Q: What does r²SCAN give for tetragonal Nb3In intermetallic (P4/mmm)?
A: The total spin moment per formula unit is 0.00 μB.

Task: estimate the r²SCAN result for Th6Mn23-type Zr6Fe23.
Answer: magnetic moment 50.45 μB per formula unit

Task: estimate the r²SCAN result for trigonal LiMgCo3Sn3 intermetallic (P-3m1).
Answer: net magnetic moment per f.u. 0.00 Bohr magnetons

Task: estimate the PBE result for MgAuGa (P-62m).
Answer: magnetic moment 0.00 μB/formula unit

Q: What does r²SCAN give for hexagonal niobium arsenide (Nb5As6) (P-6m2)?
A: The magnetic moment per formula unit is 0.00 μB.

Q: What does r²SCAN give for monoclinic cesium chromium selenide (CsCr5Se8) (C2/m)?
A: The net magnetic moment is 15.00 μB per formula unit.

Q: What does PBEsol give for CaLu2PbPo2 (P-3m1)?
A: The net magnetic moment is 0.00 μB per formula unit.

Task: estimate the r²SCAN result for orthorhombic titanium rhenium silicide (Ti2ReSi6) (C222).
Answer: magnetic moment per formula unit 0.00 μB

Task: estimate the PBEsol result for tetragonal FePd6Cu intermetallic (P4/mmm).
Answer: magnetic moment per formula unit 4.33 μB

Task: estimate the r2SCAN+U+rVV10 result for trigonal rubidium cadmium manganese chloride (Rb3Cd2MnCl9) (P-3m1).
Answer: total spin moment 0.00 μB per formula unit

Q: What does r²SCAN give for orthorhombic FeIr3Ni2 intermetallic (Cmmm) (remark: another spin order may be lower)?
A: The net magnetic moment is 4.08 μB per formula unit.

Q: What does r²SCAN give for Zn7MnV16O48 (C2/m) (remark: the magnetic order is undecided)?
A: The total magnetic moment is 5.00 μB per formula unit.

Task: estimate the r²SCAN result for orthorhombic tungsten iron phosphide (WFeP) (Pnma) (remark: the magnetic order is undecided).
Answer: total spin moment per formula unit 0.00 μB

Task: estimate the HSE06 result for monoclinic sodium scandium chloride (Na3ScCl6) (P21/c).
Answer: net magnetic moment 0.00 μB/formula unit

Q: What does PBE give for hexagonal scandium cobalt tin germanide (ScCo6Sn4Ge2) (P6/mmm)?
A: The total magnetic moment is 0.00 μB per formula unit.

Q: What does rev-vdW-DF2 give for Y2Au (Pnma)?
A: The total magnetic moment is 0.00 μB/formula unit.

Q: What does r2SCAN0 give for tetragonal strontium aluminum oxide (Sr12Al14O33) (I-4)?
A: The total magnetic moment is 0.00 μB per formula unit.

Task: estimate the r²SCAN result for rhombohedral silver titanium tantalum sulfide (AgTi2TaS6) (R-3).
Answer: total spin moment per formula unit 0.00 μB

Q: What does r²SCAN give for hexagonal titanium lead carbide (Ti4PbC3) (P63/mmc)?
A: The total spin moment is 0.00 μB/formula unit.

Q: What does r²SCAN give for cubic Rb8K8Na7InAl8F48 (Fm-3m)?
A: The total spin moment per formula unit is 0.00 μB.

Q: What does r²SCAN give for hexagonal manganese indium tin carbide (Mn4InSnC2) (P-6m2)?
A: The net magnetic moment is 0.00 μB/formula unit.

Q: What does r2SCAN+rVV10 give for orthorhombic cesium copper tin selenide (Cs2Cu2SnSe4) (Ibam)?
A: The magnetic moment per formula unit is 0.00 μB.

Task: estimate the r²SCAN result for tetragonal thallium molybdenum fluoride (TlMo2F7) (I4/mmm).
Answer: net magnetic moment 0.00 μB per formula unit

Q: What does r²SCAN give for triclinic gallium sulfide (GaS2) (P-1)?
A: The magnetic moment per formula unit is 0.00 μB.